Calculated properties

o-ScRuSi was studied in r2SCAN, where its reflectance (450 nm) equals 47 %, its reflectance (550 nm) equals 50 %, its reflectance (633 nm) equals 50 % and its reflectance (650 nm) equals 50 %. Within r2SCAN, La3ScAl8 (P3m1) is found to have a reflectance (450 nm) of 64 %, a reflectance (550 nm) of 62 %, a reflectance (633 nm) of 62 % and a reflectance (650 nm) of 61 %. LaNiCuAs2 (I-4m2) was studied in r2SCAN, where its reflectance (450 nm) equals 46 %, its reflectance (550 nm) equals 43 %, its reflectance (633 nm) equals 44 % and its reflectance (650 nm) equals 45 %. Within r2SCAN, cubic Ba4Pd3 (I-43d) is found to have a reflectance (450 nm) of 46 %, a reflectance (550 nm) of 35 %, a reflectance (633 nm) of 43 % and a reflectance (650 nm) of 44 %. Within r2SCAN, monoclinic TiZn13 (C2/m) is found to have a reflectance (450 nm) of 67 %, a reflectance (550 nm) of 65 %, a reflectance (633 nm) of 65 % and a reflectance (650 nm) of 66 %. monoclinic Sr2Au2Ge (C2/m) was studied in r2SCAN, where its reflectance (450 nm) equals 44 %, its reflectance (550 nm) equals 51 %, its reflectance (633 nm) equals 53 % and its reflectance (650 nm) equals 55 %. La6RhIr (P-31c) was studied in r2SCAN, where its reflectance (450 nm) equals 49 %, its reflectance (550 nm) equals 54 %, its reflectance (633 nm) equals 58 % and its reflectance (650 nm) equals 59 %. Within r2SCAN, MgNiBN (P4/nmm) is found to have a reflectance (450 nm) of 43 %, a reflectance (550 nm) of 43 %, a reflectance (633 nm) of 41 % and a reflectance (650 nm) of 40 %. cubic Ti6PdPt (Pm-3) was studied in r2SCAN, where its reflectance (450 nm) equals 48 %, its reflectance (550 nm) equals 63 %, its reflectance (633 nm) equals 67 % and its reflectance (650 nm) equals 67 %. monoclinic Mg7Ga5 (C2/m) was studied in r2SCAN, where its reflectance (450 nm) equals 86 %, its reflectance (550 nm) equals 86 %, its reflectance (633 nm) equals 86 % and its reflectance (650 nm) equals 86 %. WIrPt (Imm2) was studied in r2SCAN, where its reflectance (450 nm) equals 61 %, its reflectance (550 nm) equals 59 %, its reflectance (633 nm) equals 58 % and its reflectance (650 nm) equals 58 %. monoclinic AgBi2GeTe4 (P2/m) was studied in r2SCAN+rVV10, where its reflectance (450 nm) equals 77 %, its reflectance (550 nm) equals 74 %, its reflectance (633 nm) equals 71 % and its reflectance (650 nm) equals 71 %. Sr3Au2Al3 (Cmcm) was studied in r2SCAN, where its reflectance (450 nm) equals 46 %, its reflectance (550 nm) equals 47 %, its reflectance (633 nm) equals 55 % and its reflectance (650 nm) equals 55 %. rhombohedral CaAu2Ga (R-3m) was studied in r2SCAN, where its reflectance (450 nm) equals 50 %, its reflectance (550 nm) equals 68 %, its reflectance (633 nm) equals 74 % and its reflectance (650 nm) equals 74 %. tetragonal YTaPt6 (P4/mmm) was studied in r2SCAN, where its reflectance (450 nm) equals 62 %, its reflectance (550 nm) equals 59 %, its reflectance (633 nm) equals 55 % and its reflectance (650 nm) equals 55 %. monoclinic Y3CS2 (C2/m) was studied in r2SCAN, where its reflectance (450 nm) equals 26 %, its reflectance (550 nm) equals 24 %, its reflectance (633 nm) equals 17 % and its reflectance (650 nm) equals 15 %. hexagonal NbNiSn (P63/mmc) was studied in r2SCAN, where its reflectance (450 nm) equals 43 %, its reflectance (550 nm) equals 48 %, its reflectance (633 nm) equals 50 % and its reflectance (650 nm) equals 50 %. Within r2SCAN, tetragonal ZrTi2AuN (P4/mmm) is found to have a reflectance (450 nm) of 53 %, a reflectance (550 nm) of 50 %, a reflectance (633 nm) of 54 % and a reflectance (650 nm) of 54 %. Within r2SCAN, orthorhombic La4CoInTe (Cmcm) is found to have a reflectance (450 nm) of 39 %, a reflectance (550 nm) of 45 %, a reflectance (633 nm) of 47 % and a reflectance (650 nm) of 48 %. Within r2SCAN, monoclinic Ca3NiZn (C2/m) is found to have a reflectance (450 nm) of 55 %, a reflectance (550 nm) of 61 %, a reflectance (633 nm) of 63 % and a reflectance (650 nm) of 64 %. rhombohedral Mg3Pd2Ga7 (R-3m) was studied in r2SCAN, where its reflectance (450 nm) equals 72 %, its reflectance (550 nm) equals 71 %, its reflectance (633 nm) equals 72 % and its reflectance (650 nm) equals 72 %. rhombohedral Pd3Au3In (R-3m) was studied in r2SCAN, where its reflectance (450 nm) equals 50 %, its reflectance (550 nm) equals 59 %, its reflectance (633 nm) equals 63 % and its reflectance (650 nm) equals 64 %. monoclinic La2Au7Al3 (P2/m) was studied in r2SCAN, where its reflectance (450 nm) equals 42 %, its reflectance (550 nm) equals 56 %, its reflectance (633 nm) equals 60 % and its reflectance (650 nm) equals 61 %. Within r2SCAN, tetragonal La2Zn4Ge3Si (P-4m2) is found to have a reflectance (450 nm) of 59 %, a reflectance (550 nm) of 58 %, a reflectance (633 nm) of 59 % and a reflectance (650 nm) of 59 %. Ca8Pd2Sn (C2/m) was studied in r2SCAN, where its reflectance (450 nm) equals 45 %, its reflectance (550 nm) equals 53 %, its reflectance (633 nm) equals 59 % and its reflectance (650 nm) equals 59 %. cubic Ta4Ni2N (Fd-3m) was studied in r2SCAN, where its reflectance (450 nm) equals 49 %, its reflectance (550 nm) equals 50 %, its reflectance (633 nm) equals 53 % and its reflectance (650 nm) equals 52 %. A15 niobium-germanium (Pm-3n) was studied in r2SCAN, where its reflectance (450 nm) equals 54 %, its reflectance (550 nm) equals 56 %, its reflectance (633 nm) equals 57 % and its reflectance (650 nm) equals 57 %. SrRh2Zn5 (Immm) was studied in r2SCAN, where its reflectance (450 nm) equals 54 %, its reflectance (550 nm) equals 62 %, its reflectance (633 nm) equals 68 % and its reflectance (650 nm) equals 68 %. rhombohedral ordered Ba0.25Sr0.75Mg2 (R3m) was studied in r2SCAN, where its reflectance (450 nm) equals 49 %, its reflectance (550 nm) equals 73 %, its reflectance (633 nm) equals 78 % and its reflectance (650 nm) equals 78 %. Hf3Ru4Zn (P4/mmm) was studied in r2SCAN, where its reflectance (450 nm) equals 45 %, its reflectance (550 nm) equals 51 %, its reflectance (633 nm) equals 49 % and its reflectance (650 nm) equals 48 %. Ca5AuGa2 (I4/mcm) was studied in r2SCAN, where its reflectance (450 nm) equals 67 %, its reflectance (550 nm) equals 63 %, its reflectance (633 nm) equals 57 % and its reflectance (650 nm) equals 57 %. Within r2SCAN, hexagonal Y3Mg3Rh2Zn (P-62m) is found to have a reflectance (450 nm) of 61 %, a reflectance (550 nm) of 60 %, a reflectance (633 nm) of 59 % and a reflectance (650 nm) of 59 %.